Computed values

At the r2SCAN+rVV10 level, BaHg$_3$Sb [I4mm] shows a cell volume of 294.2 Å³ and a number of formula units Z of 2.